r²SCAN+rVV10 gives Sb3Se2 [R-3m] a Fermi-level DOS including spin-orbit effects of 0.59 per eV per atom.